Within r2SCAN, Ba2TiSnO6 (Fm-3m) is found to have a root-mean-square displacement of Ba along one axis at 298 K of 0.071 Å, a root-mean-square displacement of Ti along one axis at 298 K of 0.061 Å, a root-mean-square displacement of Sn along one axis at 298 K of 0.050 Å and a root-mean-square displacement of O along one axis at 298 K of 0.078 Å. Gd2Si2O7 (P21/c) was studied in r2SCAN, where its root-mean-square displacement of Gd along one axis at 298 K equals 0.071 Å, its root-mean-square displacement of Si along one axis at 298 K equals 0.065 Å and its root-mean-square displacement of O along one axis at 298 K equals 0.082 Å.